Calculations on barium monoferrite (BaFe2S4) (I4/m, #87) with r2SCAN+rVV10 yield a unit-cell volume of 311.5 Å³ and a number of formula units Z of 2.
Calculations on MgZnO2 (P3m1, #156) with DFT-PBEsol yield a unit-cell volume of 47.68 Å³ and a number of atoms in the cell of 4.
Calculations on TiNi6Si4 (P-6m2, #187) with PET-OMat-S (machine-learned potential) yield a unit-cell volume of 131.9 Å³, a number of atoms in the cell of 11 and a volume per atom of 11.99 Å³.
Calculations on CdMg3S2Se2 (Cmm2, #35) with DFT-PBEsol yield a unit-cell volume (16 atoms) of 396.5 Å³.
Calculations on Hf3GaO (Cmcm, #63) with DFT-PBEsol yield a unit-cell volume of 318.6 Å³, a number of formula units Z of 4 and a volume per atom of 15.93 Å³.
With PET-OMat-S (machine-learned potential), we obtain for LuF3 (Pm-3m) a unit-cell volume (4 atoms) of 76.71 Å³.
Calculations on Hf4RhPd (Cmmm, #65) with DFT (r2SCAN) yield a unit-cell volume of 227.0 Å³ and a number of atoms in the cell of 12.
Calculations on NiPdHg2 (P4/mmm, #123) with MS-PBEl yield a unit-cell volume of 65.16 Å³ and a number of atoms in the cell of 4.
Calculations on Bi2CdS4 (Fd-3m) with DFT (r2SCAN) yield a unit-cell volume of 1511 Å³ and a number of atoms in the cell of 56.
With r2SCAN+SOC, we obtain for TiIrPt2 (P4/mmm, #123) a unit-cell volume (Z = 1) of 58.84 Å³.
Calculations on Ni4AgCuSb2 (Pm, #6) with DFT-PBE yield a unit-cell volume of 117.4 Å³ and a number of formula units Z of 1.
With r2SCAN+D3(BJ)-ATM, we obtain for cadmium silicon diphosphide chalcopyrite a unit-cell volume of 336.0 Å³ and a number of atoms in the cell of 16.
Calculations on hafnium pentatelluride (HfTe5) (Cmcm, #63) with r2SCAN+D3(BJ) yield a unit-cell volume of 802.4 Å³ and a number of formula units Z of 4.
With DFT-PBEsol, we obtain for Hf3Rh2Cu (P4/mmm, #123) a unit-cell volume of 100.3 Å³ and a number of formula units Z of 1.
Calculations on KOH·2H2O (P4mm) with r2SCAN+rVV10 yield a unit-cell volume (9 atoms) of 78.03 Å³.
Calculations on PtOCl3 (P2/c, #13) with r2SCAN+rVV10 yield a unit-cell volume of 472.2 Å³ and a number of atoms in the cell of 20.